Computed values

With DFT-r2SCAN, we obtain for B2 ScMg (Pm-3m, cubic) a unit cell volume (2 atoms) of 46.58 Å³.
With EAM (force field), we obtain for eta2-AlCu a unit cell volume (20 atoms) of 268.8 Å³ and a volume per atom of 13.44 Å³.
With r2SCAN+U, we obtain for Ni3O(OH)4 (Pnma, orthorhombic) a unit cell volume of 441.1 Å³, a number of atoms in the cell of 48 and a volume per atom of 9.190 Å³.
With DFT-HSE06, we obtain for ThTiO4 (I41/a, tetragonal) a unit cell volume of 311.5 Å³ and a number of formula units Z of 4.
Calculations on GaAlAs2 (P63mc, hexagonal) with r2SCAN+rVV10 yield a unit cell volume of 180.9 Å³, a number of formula units Z of 2 and a volume per atom of 22.61 Å³.
Calculations on Ta4WMoCu2 (Amm2) with DFT-r2SCAN yield a unit cell volume (16 atoms) of 254.5 Å³.
Calculations on MnFe2SiGe (P2/m, monoclinic) with DFT-PBEsol yield a unit cell volume (Z = 4) of 245.5 Å³ and a volume per atom of 12.28 Å³.
Calculations on CaPtGe (P213, cubic) with DFT-PBEsol yield a unit cell volume (12 atoms) of 265.2 Å³.
With DFT-PBEsol, we obtain for CdGa4Sb4Te (Cm) a unit cell volume of 594.0 Å³, a number of formula units Z of 2 and a volume per atom of 29.70 Å³.
With PET-MAD-S 1.6 (machine-learned potential), we obtain for Sc3GaAlN5 (I4mm, tetragonal) a unit cell volume of 208.9 Å³ and a number of formula units Z of 2.
With DFT-r2SCAN, we obtain for Tl2Cu2SiTe4 (Ibam, orthorhombic) a unit cell volume (36 atoms) of 1034 Å³ and a volume per atom of 28.72 Å³.
With DFT-HSE06, we obtain for Cr3W3Ge2 (R32) a unit cell volume (hexagonal axes) of 322.6 Å³ and a number of atoms in the cell of 24.
Calculations on TaO2Cl (Cmmm, orthorhombic) with r2SCAN+rVV10 yield a unit cell volume of 633.9 Å³, a number of atoms in the cell of 32 and a volume per atom of 19.81 Å³.
With PET-OMat-S (machine-learned potential), we obtain for PtZn7Ag (Fmm2) a unit cell volume (Z = 4) of 543.9 Å³.
Calculations on CoBiSe (Pmn21, orthorhombic) with PET-OMat-S (machine-learned potential) yield a unit cell volume of 120.6 Å³ and a number of formula units Z of 2.
With MS2, we obtain for CaAl2 (I4/mmm, tetragonal) a unit cell volume (6 atoms) of 133.0 Å³ and a volume per atom of 22.17 Å³.
Calculations on AlBN2 (R3m, rhombohedral) with DFT-HSE06 yield a unit cell volume (hexagonal axes) of 97.53 Å³ and a number of formula units Z of 3.
Calculations on BAl4As3Sb2 (Cm, monoclinic) with PET-OMAD-S (machine-learned potential) yield a unit cell volume (20 atoms) of 467.9 Å³.
Calculations on KNa(HNO3)4(NO3)2 (P1, triclinic) with r2SCAN+rVV10 yield a unit cell volume (30 atoms) of 358.5 Å³.
With DFT-PBEsol, we obtain for CaTiO3 (Amm2, orthorhombic) a unit cell volume of 115.3 Å³, a number of atoms in the cell of 10 and a volume per atom of 11.53 Å³.
With DFT-PBE, we obtain for Mg2AgCuAs2 (P-4m2, tetragonal) a unit cell volume (6 atoms) of 109.3 Å³ and a volume per atom of 18.22 Å³.
With MS-B86bl, we obtain for Cu2CaCl4 (P-42m) a unit cell volume of 186.1 Å³ and a number of atoms in the cell of 7.
Calculations on Sc2SiS (R-3m, rhombohedral) with DFT-PBEsol yield a unit cell volume (hexagonal axes) of 220.7 Å³, a number of atoms in the cell of 12 and a volume per atom of 18.39 Å³.
With DFT-PBEsol, we obtain for ordered Ta0.5Nb0.5Se4 (P422, tetragonal) a unit cell volume (10 atoms) of 220.1 Å³.
Calculations on Ag3Cd2In (P2/c, monoclinic) with DFT-r2SCAN yield a unit cell volume of 229.7 Å³, a number of atoms in the cell of 12 and a volume per atom of 19.14 Å³.
With r2SCANh, we obtain for Mg32C15As (Im-3m, cubic) a unit cell volume (96 atoms) of 1310 Å³ and a volume per atom of 13.65 Å³.
With PET-OMAD-S (machine-learned potential), we obtain for Al4P2AsSb (Cm, monoclinic) a unit cell volume of 367.2 Å³ and a number of formula units Z of 2.
With DFT-r2SCAN, we obtain for Zr2Zn3Al3 (Pmmm, orthorhombic) a unit cell volume (8 atoms) of 132.8 Å³.
With PET-OMat-S (machine-learned potential), we obtain for cubic Laves phase TaCr2 a unit cell volume (24 atoms) of 332.5 Å³.
Calculations on BaSr3ZnCd (Amm2) with r2SCAN+SOC yield a unit cell volume of 486.9 Å³ and a number of atoms in the cell of 12.
With DFT-HSE06, we obtain for BeAl2Te3Se (P1) a unit cell volume of 190.9 Å³, a number of atoms in the cell of 7 and a volume per atom of 27.27 Å³.
Calculations on CuInCr4S8 (F-43m) with MACE-MPA-0 (machine-learned potential) yield a unit cell volume of 1042 Å³ and a number of formula units Z of 4.